{"formula": "V-phase Sc₂AlSi₂", "xc": "DFT (r2SCAN)", "imaginary part of the interband dielectric function at 3 eV": 16, "imaginary part of the interband dielectric function at 5 eV": 10}
{"formula": "intermetallic Ca₂Au₅Ga₂", "sg": "P4/mmm, tetragonal", "xc": "DFT (r2SCAN)", "cell volume per atom [Å³/atom]": 20.1}